{"compound": "La(CO3)F", "space_group": "P-62m, #189", "method": "r²SCAN", "Vzz at the La nucleus [×10²¹ V/m²]": 1.04, "asymmetry parameter of the electric field gradient at La": 0.83, "magnitude of the La quadrupole coupling constant [MHz]": 5.19, "highest-frequency La NQR line [MHz]": 1.03, "Vzz at the C nucleus [×10²¹ V/m²]": 3.16, "asymmetry parameter of the electric field gradient at C": 0.08}
{"compound": "Ta5VW2", "space_group": "I4/mmm, #139", "method": "r²SCAN", "Vzz at the V nucleus [×10²¹ V/m²]": 1.22, "asymmetry parameter of the electric field gradient at V": 0.05, "magnitude of the V quadrupole coupling constant [MHz]": 1.54, "highest-frequency V NQR line [MHz]": 0.330, "Vzz at the W nucleus [×10²¹ V/m²]": -3.61, "asymmetry parameter of the electric field gradient at W": 0.27}
{"compound": "CaNiBN", "space_group": "P4/nmm, #129", "method": "r²SCAN", "Vzz at the Ca nucleus [×10²¹ V/m²]": 1.50, "asymmetry parameter of the electric field gradient at Ca": 0.00, "magnitude of the Ca quadrupole coupling constant [MHz]": 1.47, "highest-frequency Ca NQR line [MHz]": 0.316, "Vzz at the Ni nucleus [×10²¹ V/m²]": 4.13, "asymmetry parameter of the electric field gradient at Ni": 0.00}
{"compound": "V8Ru", "space_group": "I4/mmm", "method": "r²SCAN", "Vzz at the Ru nucleus [×10²¹ V/m²]": 4.25, "asymmetry parameter of the electric field gradient at Ru": 0.00, "magnitude of the Ru quadrupole coupling constant [MHz]": 47.2, "highest-frequency Ru NQR line [MHz]": 14.2}
{"compound": "RaAsF", "space_group": "Cmcm", "method": "r²SCAN+rVV10", "Vzz at the F nucleus [×10²¹ V/m²]": 0.23, "asymmetry parameter of the electric field gradient at F": 1}
{"compound": "CrAlGe", "space_group": "Fdd2", "method": "r²SCAN", "Vzz at the Cr nucleus [×10²¹ V/m²]": 1.46, "asymmetry parameter of the electric field gradient at Cr": 0.89, "magnitude of the Cr quadrupole coupling constant [MHz]": 5.29, "highest-frequency Cr NQR line [MHz]": 2.97, "Vzz at the Al nucleus [×10²¹ V/m²]": -1.67, "asymmetry parameter of the electric field gradient at Al": 0.54}
{"compound": "ScTa2Fe3", "space_group": "P4/mmm, #123", "method": "r²SCAN", "Vzz at the Sc nucleus [×10²¹ V/m²]": -2.38, "asymmetry parameter of the electric field gradient at Sc": 0.28, "magnitude of the Sc quadrupole coupling constant [MHz]": 12.7, "highest-frequency Sc NQR line [MHz]": 2.70, "Vzz at the Ta nucleus [×10²¹ V/m²]": -5.71, "asymmetry parameter of the electric field gradient at Ta": 0.16}
{"compound": "InAlSnF6", "space_group": "Cm", "method": "r²SCAN+rVV10", "Vzz at the In nucleus [×10²¹ V/m²]": -5.80, "asymmetry parameter of the electric field gradient at In": 0.21, "magnitude of the In quadrupole coupling constant [MHz]": 108, "highest-frequency In NQR line [MHz]": 18.0, "Vzz at the Al nucleus [×10²¹ V/m²]": -0.47, "asymmetry parameter of the electric field gradient at Al": 0.49}
{"compound": "Ca4Ag3Ga", "space_group": "P4/mmm, #123", "method": "r²SCAN", "Vzz at the Ga nucleus [×10²¹ V/m²]": -4.32, "asymmetry parameter of the electric field gradient at Ga": 0.00, "magnitude of the Ga quadrupole coupling constant [MHz]": 17.8, "highest-frequency Ga NQR line [MHz]": 8.92}
{"compound": "C6O2F4", "space_group": "P21/c, #14", "method": "r²SCAN+rVV10", "Vzz at the O nucleus [×10²¹ V/m²]": -18.6, "asymmetry parameter of the electric field gradient at O": 0.29, "magnitude of the O quadrupole coupling constant [MHz]": 11.5, "highest-frequency O NQR line [MHz]": 3.39}
{"compound": "Ca2Zn5Ge3", "space_group": "P-4m2, #115", "method": "r²SCAN", "Vzz at the Ca nucleus [×10²¹ V/m²]": 0.97, "asymmetry parameter of the electric field gradient at Ca": 0.05, "magnitude of the Ca quadrupole coupling constant [MHz]": 0.956, "highest-frequency Ca NQR line [MHz]": 0.205}
{"compound": "Pd2Pt9Sb", "space_group": "P4/mmm, #123", "method": "r²SCAN", "Vzz at the Pd nucleus [×10²¹ V/m²]": -1.43, "asymmetry parameter of the electric field gradient at Pd": 0.00, "magnitude of the Pd quadrupole coupling constant [MHz]": 22.8, "highest-frequency Pd NQR line [MHz]": 6.83, "Vzz at the Sb nucleus [×10²¹ V/m²]": -2.37, "asymmetry parameter of the electric field gradient at Sb": 0.00}